First-principles data

HSE06 gives LuBi2O4Cl (P4/mmm) a calculated E_gap of 2.48 eV. r2SCAN+rVV10 gives Ba10Tb6O15I8 (P2/m) (remark: 4f moments left out) a total magnetic moment per atom of 0.00 μB per atom. G0W0@r2SCAN predicts that ottemannite (Sn2S3) (start: r²SCAN) has a lowest direct Eg^QP (G0W0 from r2SCAN) of 1.85 eV and an energy difference between the lowest direct and fundamental quasiparticle gaps (G₀W₀, r²SCAN starting point) of 0.11 eV. PBE predicts that Lu (P63/mmc) (+3% biaxial strain in the (0001) plane, other dimensions held) has a lowest optical-branch frequency at the BZ center (negative for an imaginary mode) of 67.77 cm^-1. r2SCAN, of the electrons alone, at long wavelengths gives cubic perovskite CsSnCl3 a birefringence magnitude of 0.000 and a real part of the refractive index of 2.278. PET-OMat-S (machine-learned potential) gives Zr2Ag (I4/mmm) ((001)-plane biaxial strain: +1.5%) an E_strained − E_unstrained of 2.557 meV atom⁻¹ and an average of the two in-plane principal stresses (tension taken as positive) of 1.296 GPa. r2SCAN+rVV10 predicts that CaHF (Pnma) has a mass density of 2.68 g/cm^3 and an E_coh of 4.27 eV/atom. r2SCAN+rVV10 gives RaLaAgCl6 (P-6) a cell volume per atom of 26.4 Å^3/atom.